Y3RhIr2Ga2Sn [No. 38]; DFT-r2SCAN; real part ε_1 of the complex permittivity for 633 nm light 0.11; imaginary dielectric function ε_2(633 nm) 13
SrPd4CuSn2 [R-3m]; DFT-r2SCAN (remark: metallic, and in good metals electrons carry most of the heat); bulk-to-shear modulus ratio 3.18; longitudinal speed of sound 3.66 km s⁻¹; S-wave velocity V_S 1.72 km s⁻¹; Debye velocity 1.94 km s⁻¹; Debye temp. 215 K; κ_min 0.55 W/m-K
InPS [No. 11]; DFT-r2SCAN; cell volume per atom 20.7 Å^3/atom
La2IrPt intermetallic [No. 38]; DFT-r2SCAN; C_abs/V of a small sphere in water (400–700 nm) 12 μm²/μm³; C_abs/V of a small sphere in water (700–1350 nm) 5.0 μm²/μm³
yavapaiite-type BaGe(PO4)2 [No. 12], point defect V(Ba); r²SCAN with HSE06 band edges; unpaired electron number in the q = -1 state 1; unpaired electron number in the q = -2 state 0.00
NiFeO(PO4) [No. 62]; r²SCAN+U (remark: without LO-TO splitting); top zone-centre optical mode 1123 cm⁻¹
NaP15 [P-1], C on P's site, site 2i at 0.02 0.44 0.34; DFT-HSE06; (0/-) level relative to the valence band maximum 0.51 eV; (0/-) level's depth below the conduction band minimum 1.54 eV
Ta4AuSiC2 [No. 187]; DFT (LDA); average DOS within approximately ±0.2 eV of the Fermi level 0.458 states/eV per atom
C6H4N3NaO3S [P21/c]; r²SCAN+rVV10 shifted to the HSE06 gap; refractive index along the b axis at 589 nm 1.65; n (λ = 589 nm, E at 43° to c) 1.70; refractive index at 589 nm in a direction 45° from the a axis 2.07
RbSmO2 [R-3m], C on O's site; r²SCAN with HSE06 band edges (remark: further charges may be stable); unpaired electron number in the q = +4 state 0.00; unpaired electron number in the q = 0 state 2; unpaired electron number in the q = -1 state 1; unpaired electron number in the q = -2 state 0.00
KSrBiTeO6 [No. 4], temperature: 300, bands: hse06, carriers: holes, doping: 19; perturbation theory (r²SCAN); ion-clamped dielectric constant passed to AMSET 4.5
Pb2P2Te5 [No. 164]; BEEF-vdW; calculated VBM–CBM gap 0.24 eV
MoBr6 [P-31m], at 1.5 GPa; PET-MAD-S 1.6+D3(BJ) (machine-learned potential) (remark: without LO-TO splitting); top zone-centre optical mode 249 cm⁻¹
C15H16Cl4S2Sn [No. 15]; r²SCAN+rVV10 shifted to the HSE06 gap; RI (long-wavelength limit) 1.88; electronic dielectric constant 3.54; n(589 nm) 2.00; long-wavelength birefringence 0.280; birefringence Δn at 589 nm 0.435; direct absorption onset at α = 1 μm⁻¹ 2.64 eV
dicesium sodium hexacyanocobaltate [No. 14]; DFT-r2SCAN; EFG tensor eigenvalue V_zz for Cs -2.55 ×10²¹ V/m²; electric field gradient asymmetry η at the cesium nucleus 0.94; absolute value of the nuclear quadrupole coupling constant of cesium 0.211 MHz; position of the highest-frequency peak in the cesium NQR spectrum 0.041 MHz; EFG tensor eigenvalue V_zz for Na -0.172 ×10²¹ V/m²; electric field gradient asymmetry η at the sodium nucleus 0.51
CaGa2As2 [R-3m], N on As's site, in the growth that favours it most; r²SCAN with HSE06 band edges (remark: further charges may be stable); E_f(q = 0, E_F = E_VBM) 1.66 eV; E_f(q = -2, E_F = E_VBM) 2.09 eV; E_f(q = -4, E_F = E_VBM) 3.09 eV
scandium beryllium silicide (Sc2BeSi3) [No. 69]; DFT-r2SCAN; B_0 108 GPa
Cu2CdSnSe2S2 [Fmm2], (010) surface, ending in CdSnSe2 over S, from the bulk band edges; DFT-r2SCAN; surface electron affinity (EA) 5.10 eV
sodium thallium bromide (NaTlBr2) [No. 166]; DFT-HSE06; calculated VBM–CBM gap 3.53 eV
B19 MoIr [No. 51]; DFT-r2SCAN; ħω_p (intraband, unscreened) 6.99 eV; lowest unscreened intraband plasma energy over electric-field directions 6.57 eV; solar absorptance of an opaque sample 38 %; light transmittance τ_v of a 10 nm layer 12 %; width of the energy range where the principal components of Re ε differ in sign 0.00 eV; average interband ε₂ between 800 and 2500 nm 25
strontium nitride bromide [No. 166], at T = 600 K; DFT-r2SCAN; heat-carrier mean free path (median) 6.2 nm; median group velocity of heat-carrying phonons 2.2 km s⁻¹; τ_median of heat-conducting phonons 2.8 ps
InGa3 intermetallic [No. 63]; r²SCAN+rVV10; ρ_calc 6.72 g/cc; energy above the convex hull of competing phases 70 meV atom⁻¹; cohesive energy of the solid 2.87 eV/atom; density of states at the Fermi energy 0.33 per eV per atom
1L WSSe (S side down)/Os(0001) interface; r²SCAN+rVV10 with HSE06 band edges (remark: this method failed a lab check: a barrier's change between two contacts, against spectra); Φ_Bn 0.568 eV; Φ_Bp 1.362 eV
GeSiS3 [No. 14], point defect Si(i), under the most favorable growth conditions for the defect; r²SCAN+rVV10 with HSE06 band edges; E_f(q = +4, E_F = E_VBM) 0.72 eV; E_f(q = +2, E_F = E_VBM) 0.72 eV; E_f(q = +1, E_F = E_VBM) 2.12 eV; E_f(q = 0, E_F = E_VBM) 3.00 eV; E_f(q = -1, E_F = E_VBM) 4.99 eV
sodium bismuth chromium selenide (Na2BiCrSe4) [No. 10]; DFT-r2SCAN; Cr spin moment magnitude (with SOC) 3.03 Bohr magnetons
TiAu2 intermetallic [No. 139]; RPBE; local spin moment on Ti 0.54 Bohr magnetons
YSc2AlN4 [R-3m], +1.6% biaxial strain in the (10-10) plane, other dimensions held; M06-SX; calculated minimum direct band gap 2.657 eV
zirconium tin nitride (Zr2SnN) [No. 194]; DFT-r2SCAN; EFG tensor eigenvalue V_zz for Zr 2.20 ×10²¹ V/m²; electric field gradient asymmetry η at the zirconium nucleus 0.00; absolute value of the nuclear quadrupole coupling constant of zirconium 9.36 MHz; position of the highest-frequency peak in the zirconium NQR spectrum 2.81 MHz; EFG tensor eigenvalue V_zz for Sn -27.3 ×10²¹ V/m²; electric field gradient asymmetry η at the tin nucleus 0.00
Sr-hardystonite (distrontium zinc disilicate), point defect Zn(Sr); r²SCAN with HSE06 band edges; (+/0) level relative to the valence band maximum 0.93 eV; (+/0) level's depth below the conduction band minimum 4.89 eV; (0/-) level relative to the valence band maximum 4.78 eV; (0/-) level's depth below the conduction band minimum 1.04 eV; (-/2-) level relative to the valence band maximum 5.12 eV; (-/2-) level's depth below the conduction band minimum 0.69 eV
La2Ga3Sn3 intermetallic [No. 47]; DFT-r2SCAN; mean Bader effective charge Q_B of La 1.31 e; mean Bader effective charge Q_B of Ga -0.38 e; mean Bader effective charge Q_B of Sn -0.50 e
NiP2O7 [No. 2]; r²SCAN+U; calculated direct gap E_g^dir 0.93 eV
monoclinic V6C5 [C2/m]; DFT-r2SCAN; average DOS within approximately ±0.4 eV of the Fermi level 0.462 states/eV per atom